Computed values

At the GGA-PBEsol level, InGa3AlSb5 in R3m shows a cell volume V (hexagonal axes) of 895.9 Å³, a number of formula units Z of 3 and a volume per atom of 29.86 Å³. According to GGA-PBEsol, Al5Ni2IrRu2 in P4mm, No. 99 has a cell volume V of 126.7 Å³, a number of formula units Z of 1 and a volume per atom of 12.67 Å³. At the GGA-PBEsol level, Y3KS3TeSe in P-6, No. 174 shows a cell volume V of 352.5 Å³ and a number of formula units Z of 1. At the GGA-PBEsol level, In3Fe2Ce in P6/mmm, No. 191 (remark: doubtful) shows a cell volume V (6 atoms) of 119.7 Å³.